Calculated properties

MgNi2Ga (space group P4/mmm, no. 123) by r²SCAN+rVV10 -> volume of the unit cell 50.82 Å³, number of atoms in the cell 4
Sc3Sn (space group Pm-3m, no. 221) by MACE-MPA-0 (machine-learned potential) -> volume of the unit cell 93.23 Å³, number of atoms in the cell 4
CrMnPt6 (space group P4/mmm, no. 123) by DFT (r2SCAN) -> volume of the unit cell 119.2 Å³, number of atoms in the cell 8
ordered Mg0.4Hg0.6Se0.2Te0.8 (space group R3m, no. 160) by r²SCANh -> volume of the unit cell (hexagonal axes) 999.4 Å³, number of atoms in the cell 30